Computed values

Q: What does r²SCAN give for RuMn5V4 (P4/mmm, #123)?
A: The single-crystal elastic constant C11 is 191 GPa, the single-crystal elastic constant C12 is 61.4 GPa, the single-crystal elastic constant C13 is 69.3 GPa, the single-crystal elastic constant C33 is 211 GPa, the single-crystal elastic constant C44 is 82.4 GPa and the single-crystal elastic constant C66 is 88.3 GPa.